Formula	Space group	Functional	Remark	Result
Hg3ZnSTe3	R3m	WC	doubtful: the gap is so narrow that the bands may be crossed or inverted	computed lowest direct bandgap 0.047 eV
CaNpZrO$_{6}$	P$\bar{3}$1c, #163	r2SCAN	-	μ$_{0M}$ 0.089 T